First-principles data

[r²SCAN+rVV10] Ba2CuAgP2 (barium copper silver phosphide) in P-6m2: onset of interband transitions = 1.16 eV, solar energy absorption of an opaque layer = 63 %, luminous transmittance of a 10 nm thick film = 29 %, hyperbolic window width = 0.00 eV, average interband ε₂ between 800 and 2500 nm = 0.96